With WC, we obtain for MoO₃ (molybdenum(VI) oxide) (space group #113) a unit cell volume (16 atoms) of 225.5 Å³.

Calculations on DyFe₃B₄O₁₂ (space group #155) with PBE+U yield a unit cell volume (hexagonal axes, 60 atoms) of 613.8 Å³.